Crystal & Space group & Case & Functional & Remark & Result \\
\hline
LaIr₂SnP & P4/nmm, No. 129 & - & r2SCAN meta-GGA & - & 400–700 nm absorption cross section per volume of a sphere in water in the small-particle limit 14 μm²/μm³; 700–1350 nm absorption cross section per volume of a sphere in water in the small-particle limit 6.9 μm²/μm³ \\
Cs₂AuPbF₆ & Fm3̄m, No. 225 & - & DFT (PBEsol) & - & lowest Γ-point phonon frequency excluding acoustic modes (imaginary reported as negative) 34.72 cm⁻¹ \\
K2HfBr5Cl & I4mm & - & r2SCAN+rVV10 & - & me* (DOS) 2.9 m_0; NC (300 K) 1.2e+20 per cm³; energy separation between the two lowest conduction bands 0.02 eV; hole eff. mass 1.4 m_0; hole density-of-states effective mass 4.3 m_0; effective density of states for holes at T = 300 K 2.3e+20 per cm³ \\
GaAs & P42/mnm & - & r2SCAN + spin-orbit coupling & The undoped crystal's own electrons and holes change the coefficient by 10 μV/K or more up to 10¹⁸ per cm³ at 900 K, and the second set's often at heavier doping and lower temperature too. Those values hang on the gap, and on giving electrons and holes the same relaxation time. r2SCAN usually makes a gap too narrow. HSE06 gives these bands a gap of 1.24 eV & intrinsic Seebeck coefficient at 600 K -399 μV K⁻¹; intrinsic Seebeck coefficient at 900 K -293 μV K⁻¹ \\
NiTi₂O₂(PO₄)₂ & P2₁/c, No. 14 & at a temperature of 300 K & r2SCAN+U & - & lattice thermal conductivity κL of an individual 100 nm crystallite along the a axis 4.4 W/m-K; lattice contribution to the thermal conductivity along b within one grain of size 100 nm 4.0 W/m-K; c-axis lattice thermal conductivity of a single 100 nm grain 4.0 W/m-K \\
V₂IrGa & Immm, No. 71 & - & r2SCAN meta-GGA & - & magnitude of the V spin magnetic moment with spin-orbit coupling 1.03 μ_B \\
Ge₇Si₉ & Pm, No. 6 & gallium-for-germanium substitution, 1a position (0.63, 0, 0.63), optimal growth conditions for forming this defect & r2SCAN with HSE06 band edges & - & defect formation energy with EF halfway between the VBM and CBM 0.09 eV \\
Fm-3m ZrN(100) on P-6m2 MoC(10-10) & - & - & r2SCAN+rVV10 & - & interface separation energy 3.22 J/m2; shortest distance across the interface 2.26 angstrom; contact potential difference -3.23 eV \\
YMg₂Ga₆ & P6/mmm, No. 191 & - & r2SCAN meta-GGA & - & Y 4d PDOS per atom integrated over occupied states 2.4; Y 4d-band center vs. EF (occupied states) -2.49 eV; Ga 4s PDOS per atom integrated over occupied states 1.1; Ga 4s-band center vs. EF (occupied states) -6.85 eV; Ga 4p PDOS per atom integrated over occupied states 2.4; Ga 4p-band center vs. EF (occupied states) -3.57 eV \\
KMnHP₃O₁₀ & P1̄, No. 2 & - & r2SCAN+U & - & shortest H–O distance 1.20 angstrom; shortest P–O distance 1.48 angstrom; shortest Mn–O distance 1.90 angstrom; shortest K–O distance 2.73 angstrom \\
SrAgAl6 & P4/mmm & - & r2SCAN meta-GGA & - & ΔHf -0.17 eV atom⁻¹ \\
Hf₂Pt₂InBi & I4̄2d, No. 122 & at a temperature of 300 K & r2SCAN meta-GGA & - & phonon thermal conductivity (κph) 8.6 W/m-K; phonon thermal conductivity of the isotopically pure crystal 8.6 W/m-K; lattice thermal conductivity κL for 100 nm grains 4.7 W/m-K; lattice thermal diffusivity αL 4.7 mm²/s; isochoric heat capacity Cv 1.82 MJ/(m³ K); heat-capacity-weighted anharmonic phonon linewidth as a percentage of frequency 0.49 \\
CuAl₅Se₈ & P4̄2m, No. 111 & - & r2SCAN meta-GGA & - & hull distance 8 meV atom⁻¹; E_coh 3.93 eV atom⁻¹; density 4.13 g/cm³ \\
RbOsTeO₆ & P312, No. 149 & - & r2SCAN meta-GGA & - & magnitude of the Os spin magnetic moment with spin-orbit coupling 1.24 μ_B \\
Pnma ScAlO₃(100)/Fd3̄m Ge(110) heterojunction & - & - & r2SCAN+rVV10 with HSE06 band edges & - & valence band step from Ge to ScAlO₃ -4.28 eV; conduction band step from Ge to ScAlO₃ 1.59 eV \\
ScNbFe & Amm2, No. 38 & - & r2SCAN meta-GGA & - & volume per atom 17.4 Å³ per atom \\